Calculated properties

As measured, NiSi (Pnma) has a standard entropy of 44.4 J/(mol K) (298 K). With r2SCAN, harmonic, we obtain for B2 NiSi (Pm-3m) a r2SCAN ratio of the top to the bottom of the first phonon gap (1 if gapless) of 1.35, a ZPVE (r²SCAN) of 38.7 meV/atom and a harmonic vibrational entropy at 298 K from r2SCAN of 58.4 J/(mol K).